CeLuGa2O6 in R32, rhombohedral | DFT-PBEsol (remark: doubtful: the cell and its end members may not have kept one structure) | energy relative to the composition-weighted average of CeGaO3 and LuGaO3 in their R-3c forms 11.63 meV/atom